Calculated properties

We ran PBEsol on HSE06 bands + SOC on Na3AuO in Pm-3m (+2% biaxial strain in the (001) plane) and found that its one-third of the trace of the electron mobility tensor at room temperature is 125.9 cm² V⁻¹ s⁻¹, its average electron mobility μe parallel to the strain plane at room temperature is 132.9 cm² V⁻¹ s⁻¹ and its electron drift mobility at room temperature, perpendicular to the strain plane is 111.9 cm² V⁻¹ s⁻¹.

We ran PBEsol on HSE06 bands + SOC on cristobalite-type PNO in #24 (-2% biaxial strain in the (010) plane) and found that its one-third of the trace of the electron mobility tensor at room temperature is 112.9 cm² V⁻¹ s⁻¹, its average electron mobility μe parallel to the strain plane at room temperature is 102.8 cm² V⁻¹ s⁻¹ and its electron drift mobility at room temperature, perpendicular to the strain plane is 133.1 cm² V⁻¹ s⁻¹.

When SrCaSeTe in R3m is calculated with PBEsol on HSE06 bands + SOC, the one-third of the trace of the electron mobility tensor at room temperature is 63.49 cm² V⁻¹ s⁻¹, the μe,ab (300 K) is 63.35 cm² V⁻¹ s⁻¹, the μn (∥ c, T = 300 K) is 63.75 cm² V⁻¹ s⁻¹, the directionally averaged hole mobility at room temperature is 47.66 cm² V⁻¹ s⁻¹, the hole mobility in the ab plane at room temperature is 57.59 cm² V⁻¹ s⁻¹ and the hole mobility μh along [001] at room temperature is 27.79 cm² V⁻¹ s⁻¹.